We ran r2SCAN on FeAlO3 in R-3 (remark: without scattering by spins) and found that its r2SCAN phonon thermal conductivity in the a direction at 300 K from Boltzmann transport theory is 14.55 W m-1 K-1, its phonon thermal conductivity along b at 300 K from r²SCAN Boltzmann transport calculations is 14.55 W m-1 K-1, its c-axis phonon thermal conductivity κph at T = 300 K (Boltzmann transport equation, r²SCAN meta-GGA) is 14.29 W m-1 K-1, its lattice contribution to the thermal conductivity at 300 K (directional average, single isotope per element, r2SCAN + BTE) is 14.51 W m-1 K-1 and its maximum directional lattice thermal conductivity at 300 K from the Boltzmann transport equation with r2SCAN is 14.55 W m-1 K-1.
When ErZnAsO in P4/nmm is calculated with r2SCAN+rVV10, the r2SCAN phonon thermal conductivity in the a direction at 300 K from Boltzmann transport theory is 7.61 W m-1 K-1, the phonon thermal conductivity along b at 300 K from r²SCAN Boltzmann transport calculations is 7.61 W m-1 K-1, the c-axis phonon thermal conductivity κph at T = 300 K (Boltzmann transport equation, r²SCAN meta-GGA) is 3.02 W m-1 K-1, the MFP below which phonons contribute 50% of κ_lat at 300 K (r²SCAN, BTE) is 19.9 nm, the lattice contribution to the thermal conductivity at 300 K (directional average, single isotope per element, r2SCAN + BTE) is 6.13 W m-1 K-1 and the four-phonon (4ph) share of scattering among the phonons responsible for heat transport at 300 K from the Peierls–Boltzmann equation in r2SCAN is 7.9 %.
When SrAl2O(BO3)2 in R-3c is calculated with r2SCAN, the r2SCAN phonon thermal conductivity in the a direction at 300 K from Boltzmann transport theory is 2.37 W m-1 K-1, the phonon thermal conductivity along b at 300 K from r²SCAN Boltzmann transport calculations is 2.37 W m-1 K-1, the c-axis phonon thermal conductivity κph at T = 300 K (Boltzmann transport equation, r²SCAN meta-GGA) is 1.79 W m-1 K-1, the MFP below which phonons contribute 50% of κ_lat at 300 K (r²SCAN, BTE) is 2.6 nm, the lattice contribution to the thermal conductivity at 300 K (directional average, single isotope per element, r2SCAN + BTE) is 2.19 W m-1 K-1 and the four-phonon (4ph) share of scattering among the phonons responsible for heat transport at 300 K from the Peierls–Boltzmann equation in r2SCAN is 36.4 %.
We ran r2SCAN+rVV10 on Be2Sn2AsP3 in C2 and found that its r2SCAN phonon thermal conductivity in the a direction at 300 K from Boltzmann transport theory is 27.24 W m-1 K-1, its phonon thermal conductivity along b at 300 K from r²SCAN Boltzmann transport calculations is 27.66 W m-1 K-1, its c-axis phonon thermal conductivity κph at T = 300 K (Boltzmann transport equation, r²SCAN meta-GGA) is 29.29 W m-1 K-1, its MFP below which phonons contribute 50% of κ_lat at 300 K (r²SCAN, BTE) is 416.5 nm, its lattice contribution to the thermal conductivity at 300 K (directional average, single isotope per element, r2SCAN + BTE) is 31.19 W m-1 K-1 and its four-phonon (4ph) share of scattering among the phonons responsible for heat transport at 300 K from the Peierls–Boltzmann equation in r2SCAN is 5.7 %.
We ran r2SCAN on Li3Be3As2P in Cmme and found that its r2SCAN phonon thermal conductivity in the a direction at 300 K from Boltzmann transport theory is 5.92 W m-1 K-1, its phonon thermal conductivity along b at 300 K from r²SCAN Boltzmann transport calculations is 4.62 W m-1 K-1, its c-axis phonon thermal conductivity κph at T = 300 K (Boltzmann transport equation, r²SCAN meta-GGA) is 3.00 W m-1 K-1, its MFP below which phonons contribute 50% of κ_lat at 300 K (r²SCAN, BTE) is 21.9 nm, its lattice contribution to the thermal conductivity at 300 K (directional average, single isotope per element, r2SCAN + BTE) is 4.53 W m-1 K-1 and its four-phonon (4ph) share of scattering among the phonons responsible for heat transport at 300 K from the Peierls–Boltzmann equation in r2SCAN is 8.1 %.
When Mg2In2S5 in P-3m1 is calculated with r2SCAN+rVV10, the r2SCAN phonon thermal conductivity in the a direction at 300 K from Boltzmann transport theory is 7.90 W m-1 K-1, the phonon thermal conductivity along b at 300 K from r²SCAN Boltzmann transport calculations is 7.90 W m-1 K-1, the c-axis phonon thermal conductivity κph at T = 300 K (Boltzmann transport equation, r²SCAN meta-GGA) is 1.34 W m-1 K-1, the MFP below which phonons contribute 50% of κ_lat at 300 K (r²SCAN, BTE) is 34.3 nm, the lattice contribution to the thermal conductivity at 300 K (directional average, single isotope per element, r2SCAN + BTE) is 5.77 W m-1 K-1 and the four-phonon (4ph) share of scattering among the phonons responsible for heat transport at 300 K from the Peierls–Boltzmann equation in r2SCAN is 11.9 %.
When Cd3Se2S in Cc is calculated with r2SCAN, the r2SCAN phonon thermal conductivity in the a direction at 300 K from Boltzmann transport theory is 7.03 W m-1 K-1, the phonon thermal conductivity along b at 300 K from r²SCAN Boltzmann transport calculations is 6.24 W m-1 K-1, the c-axis phonon thermal conductivity κph at T = 300 K (Boltzmann transport equation, r²SCAN meta-GGA) is 6.99 W m-1 K-1, the MFP below which phonons contribute 50% of κ_lat at 300 K (r²SCAN, BTE) is 222.7 nm, the lattice contribution to the thermal conductivity at 300 K (directional average, single isotope per element, r2SCAN + BTE) is 6.82 W m-1 K-1 and the four-phonon (4ph) share of scattering among the phonons responsible for heat transport at 300 K from the Peierls–Boltzmann equation in r2SCAN is 36.9 %.
When CuInSiS4 in I-4 is calculated with r2SCAN+rVV10, the r2SCAN phonon thermal conductivity in the a direction at 300 K from Boltzmann transport theory is 6.89 W m-1 K-1, the phonon thermal conductivity along b at 300 K from r²SCAN Boltzmann transport calculations is 6.89 W m-1 K-1, the c-axis phonon thermal conductivity κph at T = 300 K (Boltzmann transport equation, r²SCAN meta-GGA) is 9.78 W m-1 K-1, the MFP below which phonons contribute 50% of κ_lat at 300 K (r²SCAN, BTE) is 150.9 nm, the lattice contribution to the thermal conductivity at 300 K (directional average, single isotope per element, r2SCAN + BTE) is 7.90 W m-1 K-1 and the four-phonon (4ph) share of scattering among the phonons responsible for heat transport at 300 K from the Peierls–Boltzmann equation in r2SCAN is 15.5 %.